When C2N2O2Se (space group Pnma) (at 1 GPa) is calculated with rVV10 (remark: doubtful), the directionally averaged hole effective mass (harmonic mean) is 3.605 m₀.
When CdHg5Te6 (space group P31m) is calculated with MVS, the directionally averaged hole effective mass (harmonic mean) is 0.248 m₀.
We ran DFT (PBEsol) on ordered GaAs0.875Sb0.125 (space group I-42m) (remark: doubtful: the gap is so narrow that the bands may be inverted) and found that its directionally averaged hole effective mass (harmonic mean) is 0.049 m₀.
When monoclinic AlNbO4 (+0.8% uniaxial strain along [010]) is calculated with AM05 (remark: doubtful), the directionally averaged hole effective mass (harmonic mean) is 2.886 m₀.
When CdPb5Se6 (space group C2/m) is calculated with r2SCAN meta-GGA, the directionally averaged hole effective mass (harmonic mean) is 0.471 m₀, the Hill shear modulus is 25.36 GPa, the VRH-averaged elastic modulus E is 65.23 GPa, the maximum phonon frequency at Γ (simulation cell) is 151.1 cm⁻¹, the mixing energy relative to PbSe and CdSe in the Fm-3m structure is 10.11 meV per atom and the VRH Poisson's ratio is 0.286.
When C6H3Cl2NO2 (space group P2_1/m) is calculated with SOGGA (remark: doubtful), the directionally averaged hole effective mass (harmonic mean) is 4.947 m₀.
We ran r²SCAN+D3(BJ) on ordered LuGaSi0.5Ge1.5O7 (space group C2/m) and found that its directionally averaged hole effective mass (harmonic mean) is 1.562 m₀ and its maximum phonon frequency at Γ (simulation cell) is 901.5 cm⁻¹.
We ran r²SCAN+D3(BJ)-ATM on Cs2CdTe2 (space group Ibam) and found that its directionally averaged hole effective mass (harmonic mean) is 1.457 m₀.
When Lu2BiSbO6 (space group R3) is calculated with DFT (PBEsol), the directionally averaged hole effective mass (harmonic mean) is 3.423 m₀, the Hill shear modulus is 29.86 GPa, the VRH-averaged elastic modulus E is 71.16 GPa, the maximum phonon frequency at Γ (simulation cell) is 641.8 cm⁻¹, the mixing energy relative to LuBiO3 and LuSbO3 in the R3c structure is 14.94 meV per atom and the VRH Poisson's ratio is 0.192.
We ran r²SCAN+D3(BJ) on SrTa2S6 (space group P-31m) and found that its directionally averaged hole effective mass (harmonic mean) is 0.686 m₀.
When ordered BiSeI0.5Br0.5 (space group Pm) is calculated with r²SCAN+D3(BJ), the directionally averaged hole effective mass (harmonic mean) is 2.551 m₀.
When Cd5Mg3Se6Te2 (space group R3m) is calculated with optPBE-vdW (remark: doubtful: the gap is so narrow that the bands may be inverted), the directionally averaged hole effective mass (harmonic mean) is 0.242 m₀.
When Li2YScTe4 (space group P2/m) is calculated with DFT-LDA, the directionally averaged hole effective mass (harmonic mean) is 0.289 m₀, the Hill shear modulus is 26.37 GPa, the VRH-averaged elastic modulus E is 65.62 GPa, the VRH Poisson's ratio is 0.244 and the polycrystalline longitudinal sound velocity is 3.802 km s⁻¹.
We ran r2SCAN meta-GGA on CsIBr6 (space group C2/m) and found that its directionally averaged hole effective mass (harmonic mean) is 0.597 m₀ and its total energy with respect to the P-1 structure is 46.82 meV per atom.
We ran r²SCAN+rVV10 on ordered Ga0.8Al0.2P0.4As0.6 (space group Imm2) and found that its directionally averaged hole effective mass (harmonic mean) is 0.211 m₀ and its median energy of optical transitions is 4.676 eV.
When BeMg2SSe2 (space group Imm2) is calculated with HSE06 hybrid DFT, the directionally averaged hole effective mass (harmonic mean) is 0.552 m₀.
When KIrSe2 (space group P-3m1) is calculated with r2SCAN meta-GGA, the directionally averaged hole effective mass (harmonic mean) is 0.950 m₀, the Hill shear modulus is 36.64 GPa, the VRH-averaged elastic modulus E is 92.45 GPa, the stiffness matrix element C11 is 138.6 GPa and the stiffness matrix element C12 is 47.25 GPa.
When Cd4PbS4Se (space group R3m) is calculated with DFT (PBEsol), the directionally averaged hole effective mass (harmonic mean) is 0.386 m₀.